Calculated properties

Within PET-OMat-S (machine-learned potential), FeBi2 (I4/mcm) is found to have a volume of the unit cell (Z = 4) of 284.7 Å³ and a volume per atom of 23.72 Å³. Within PBEsol, In3AlN3P (P3m1) is found to have a unit cell volume (Z = 1) of 129.8 Å³ and a volume per atom of 16.22 Å³. Within PET-MAD-S 1.6 (machine-learned potential), AgAlSSe (R3m) is found to have a unit cell volume (hexagonal axes, 12 atoms) of 280.6 Å³. C6H8N10O10 (P-1) was studied in rVV10, where its volume of the conventional unit cell (Z = 1) equals 338.9 Å³. rock-salt ZrN (Fm-3m) was studied in SevenNet-0 (machine-learned potential), where its cell volume (8 atoms) equals 98.34 Å³. AlGa3GeAs2Se (Cm) was studied in MACE-MPA-0+D3(BJ) (machine-learned potential), where its cell volume V equals 370.6 Å³ and its number of formula units Z equals 2. AgZnGaSe3 (P1) was studied in HSE06, where its unit-cell volume equals 147.0 Å³ and its number of atoms in the cell equals 6. Within SOGGA, HfZr3Ti3Mg (P3m1) is found to have a unit cell volume of 318.7 Å³ and a number of atoms in the cell of 16. Within r2SCAN, V6RuIr5 (Cmmm) is found to have a conventional cell volume (24 atoms) of 329.0 Å³. CuCdAs (P6_3mc) was studied in r2SCAN, where its unit-cell volume (Z = 2) equals 124.7 Å³. ordered Zn0.5Hg0.5Se (P-4m2) was studied in Stillinger-Weber (force field), where its unit-cell volume (8 atoms) equals 202.7 Å³. Within r2SCAN, MgCdHg2Te4 (I-42m) is found to have a conventional cell volume (16 atoms) of 560.0 Å³. Within r2SCAN, PrAlTeO6 (P-31c) is found to have a conventional cell volume (18 atoms) of 230.0 Å³. Within PET-OMAD-S (machine-learned potential), PbHCl (P6_3/mmc) is found to have a unit cell volume (Z = 2) of 114.0 Å³. Within r²SCAN+rVV10, MnSn2SbSe5 (Cmc21) is found to have a cell volume (Z = 4) of 922.0 Å³ and a volume per atom of 25.61 Å³. Na4CoO4 (P-1) was studied in r²SCAN+U, where its cell volume V equals 242.6 Å³ and its number of formula units Z equals 2.